Simulation summary

[PBEsol+DMFT] RhNi3 (space group I4/mmm): electronic specific heat coefficient Cel/T = 40.56 mJ/(mol K²)